Computed values

RbCuPdF5 (Pnma, no. 62) by HSE06 => sizes of the largest moments within atomic spheres (Cu) 0.83 μB